crystal & symmetry & case & experiment & method & remark & result \\
\hline
calcium tin oxide Ca$_3$SnO & P6$_3$/mmc & - & - & r2SCAN & - & crystal density 3.73 g/cm3; formation energy ΔE$_{cp}$ relative to the most competing phases 12 meV atom⁻¹; cohesive energy 4.27 eV per atom \\
Mn4Co2Bi & Cmcm & - & - & r2SCAN & - & crystal density 7.84 g/cm3; formation energy ΔE$_{cp}$ relative to the most competing phases 131 meV atom⁻¹; cohesive energy 3.59 eV per atom; density of states at the Fermi energy 0.40 per eV per atom \\
lutetium zinc tungsten nitride LuZn$_3$WN$_5$ & Ima2 & - & - & r2SCAN & - & crystal density 8.35 g/cm3; cohesive energy 4.75 eV per atom \\
melt-quenched amorphous silicon-antimony-tellurium-selenium (20 at.% Si, 28 at.% Sb, 30 at.% Te and 22 at.% Se) & - & - & - & r²SCAN+rVV10 & a learned potential made the glass & volumetric mass density 4.76 g/cm3 \\
intermetallic Zr$_5$Al & P$\bar{6}$m2 & - & - & r2SCAN & - & crystal density 6.06 g/cm3; cohesive energy 5.41 eV per atom; density of states at the Fermi energy 0.812 per eV per atom \\
yttrium nickel hydride YNiH$_6$ & R$\bar{3}$m & - & - & r2SCAN & - & crystal density 4.10 g/cm3; cohesive energy 3.13 eV per atom; density of states at the Fermi energy 0.173 per eV per atom \\
LaMnN2 & Pmmn & - & - & r2SCAN & - & crystal density 6.80 g/cm3; formation energy ΔE$_{cp}$ relative to the most competing phases -40 meV atom⁻¹ \\
barium telluride Ba$_2$Te$_3$ & P$\bar{1}$ & - & - & r²SCAN+rVV10 & - & crystal density 5.24 g/cm3; formation energy ΔE$_{cp}$ relative to the most competing phases 72 meV atom⁻¹; cohesive energy 4.03 eV per atom \\
LaZrN2 & Fd-3m & - & - & r2SCAN & - & crystal density 7.29 g/cm3; formation energy ΔE$_{cp}$ relative to the most competing phases 26 meV atom⁻¹; cohesive energy 6.53 eV per atom; density of states at the Fermi energy 0.21 per eV per atom \\
Ta2MnFe3 & R-3m & - & - & r2SCAN & - & crystal density 12.04 g/cm3; formation energy ΔE$_{cp}$ relative to the most competing phases 18 meV atom⁻¹; cohesive energy 5.61 eV per atom; density of states at the Fermi energy 0.73 per eV per atom \\
LuGa & Cmcm & - & - & r2SCAN & - & crystal density 9.18 g/cm3; formation energy ΔE$_{cp}$ relative to the most competing phases -57 meV atom⁻¹; cohesive energy 4.26 eV per atom; density of states at the Fermi energy 0.53 per eV per atom \\
intermetallic MoRu$_3$ & P6$_3$/mmc & - & - & r2SCAN & - & crystal density 11.86 g/cm3; average nearest-neighbor distance 2.677 angstrom; a 5.462 angstrom; c-axis lattice parameter 4.326 angstrom; avg. NN distance at the Ru site (12 neighbors) 2.704 angstrom \\
Ca$_5$Si$_2$Bi & I4/mcm & - & - & r2SCAN & - & crystal density 3.40 g/cm3; formation energy ΔE$_{cp}$ relative to the most competing phases -32 meV atom⁻¹; cohesive energy 3.51 eV per atom; density of states at the Fermi energy 0.08 per eV per atom \\
amorphous Mo63Si37 & - & - & - & r2SCAN & a learned potential made the glass & mass per unit volume 7.986 g/cm3; mean coordination 12.3; average bond length d$_{avg}$ 2.778 angstrom; formation energy -0.110 eV per atom \\
intermetallic TiTa$_2$NiAl$_8$ & Pmm2 & - & - & r2SCAN & - & crystal density 6.249 g/cm3; average nearest-neighbor distance 2.667 angstrom; a 3.916 angstrom; b 3.918 angstrom; c-axis lattice parameter 11.85 angstrom; avg. NN distance at the Ni site (12 neighbors) 2.722 angstrom \\
barium titanium oxide Ba$_2$Ti$_3$O$_8$ & C2/m & - & Ba2Ti3O8 (phase not stated): density 5.91 g/cm³ & r²SCAN+U & - & crystal density 4.81 g/cm3; formation energy ΔE$_{cp}$ relative to the most competing phases 70 meV atom⁻¹ \\
amorphous Co73Y18B9 & - & - & - & r2SCAN & a learned potential made the glass & mass per unit volume 7.274 g/cm3; formation energy 0.005 eV per atom \\
amorphous Al72Zn12B11Ba5 oxide & - & - & - & r²SCAN+rVV10 & a learned potential made the glass & mass per unit volume 3.469 g/cm3; Young modulus 118 GPa; mean number of nearest neighbours around a cation 4.50; average bond length d$_{avg}$ 1.890 angstrom; formation energy -2.98 eV per atom \\
MoTlOF$_2$ & Imma & C2/m site ordering & - & PBEsol & - & crystal density 8.202 g/cm3; average nearest-neighbor distance 2.199 angstrom; a 5.716 angstrom; b 8.776 angstrom; c-axis lattice parameter 5.720 angstrom \\
Mg$_2$Zn$_2$SiN$_4$ & Pbca & spin polarisation off & - & r2SCAN & - & crystal density 4.13 g/cm3; cohesive energy 4.11 eV per atom \\
C15 UOs$_2$ & - & - & density 19.42 g/cm³ (MgCu2 type (C15), 297 K, X-ray powder diffraction) & r2SCAN & - & crystal density 19.3 g/cm3 \\
Ni2MnTe3 & P63/mmc & - & - & r²SCAN+rVV10 & - & crystal density 7.59 g/cm3; formation energy ΔE$_{cp}$ relative to the most competing phases 66 meV atom⁻¹; cohesive energy 3.73 eV per atom; density of states at the Fermi energy 0.43 per eV per atom \\
amorphous Zn66Si22Ga12 oxide & - & - & - & r²SCAN+rVV10 & a learned potential made the glass & mass per unit volume 4.621 g/cm3; Young modulus 89.790 GPa; mean number of nearest neighbours around a cation 4.169; average bond length d$_{avg}$ 1.896 angstrom; formation energy -2.029 eV per atom \\
CoPtFe & Imm2 & - & - & PBEsol & - & crystal density 13.78 g/cm3; average nearest-neighbor distance 2.552 angstrom; a 2.633 angstrom; b 3.569 angstrom; c-axis lattice parameter 7.949 angstrom; avg. NN distance at the Fe site (12 neighbors) 2.599 angstrom \\